1. TiRhIrGa [F-43m]: r2SCAN E above hull 57 meV/atom, energy of cohesion 5.89 eV atom⁻¹, density of states at the Fermi energy 0.44 per eV per atom, unrenormalised electronic heat capacity coefficient 4.16 mJ/(mol K²), mass density 12.02 g/cm^3, formation energy per atom including spin-orbit coupling -0.855 eV atom⁻¹
2. tetragonal Cu₈Ni₄Ca [I4/mmm, #139]: r2SCAN E above hull 29 meV/atom, energy of cohesion 4.01 eV atom⁻¹, density of states at the Fermi energy 0.51 per eV per atom, unrenormalised electronic heat capacity coefficient 15.7 mJ/(mol K²), mass density 8.00 g/cm^3
3. TiV2 [P63/mmc]: r2SCAN E above hull 95 meV/atom, energy of cohesion 4.60 eV atom⁻¹, density of states at the Fermi energy 1.42 per eV per atom, unrenormalised electronic heat capacity coefficient 10.02 mJ/(mol K²), mass density 5.56 g/cm^3
4. cubic In₄LaCa [F4̄3m, #216]: r2SCAN E above hull 105 meV/atom, energy of cohesion 3.13 eV atom⁻¹, density of states at the Fermi energy 0.70 per eV per atom, unrenormalised electronic heat capacity coefficient 9.90 mJ/(mol K²), mass density 6.52 g/cm^3
5. cubic Bi₂Au [Pa3̄, #205]: r2SCAN+rVV10 E above hull 0.0 meV/atom, energy of cohesion 2.97 eV atom⁻¹, density of states at the Fermi energy 0.47 per eV per atom, unrenormalised electronic heat capacity coefficient 3.30 mJ/(mol K²), mass density 12.25 g/cm^3
6. tetragonal Co₃P [I4̄, #82]: PBEsol+DMFT Sommerfeld constant 40.76 mJ/(mol K²)
7. trigonal WVSe₂Te₂ [P3m1, #156]: PBEsol+DMFT Sommerfeld constant 21.486 mJ/(mol K²)
8. olivine-type CaYGaO4 [Pnma]: r2SCAN 50 K vibrational entropy 7.0 J/(mol K), 100 K vibrational entropy 30.1 J/(mol K), 200 K vibrational entropy 87.5 J/(mol K), 298 K vibrational entropy 137.2 J/(mol K), 600 K vibrational entropy 243.6 J/(mol K), 1000 K vibrational entropy 329.7 J/(mol K)
9. monoclinic Lu₂GeO₅ [P2₁/c, #14]: r2SCAN 50 K vibrational entropy 12.8 J/(mol K), 100 K vibrational entropy 45.6 J/(mol K), 200 K vibrational entropy 112.0 J/(mol K), 298 K vibrational entropy 167.2 J/(mol K), 600 K vibrational entropy 287.2 J/(mol K), 1000 K vibrational entropy 384.0 J/(mol K)
10. orthorhombic NiPtIrHf [Pmmm, #47]: PBEsol+DMFT Sommerfeld constant 13.852 mJ/(mol K²)
11. IrCo2NiGa4 [R-3m], (11-20) surface, 4.1 Å film: PBEsol+DMFT Sommerfeld constant 43.248 mJ/(mol K²)
12. tetragonal SnMnMg [P4/nmm, #129]: r2SCAN E above hull 0.0 meV/atom, energy of cohesion 2.90 eV atom⁻¹, density of states at the Fermi energy 0.35 per eV per atom, unrenormalised electronic heat capacity coefficient 2.49 mJ/(mol K²), mass density 5.23 g/cm^3, formation energy per atom including spin-orbit coupling -0.167 eV atom⁻¹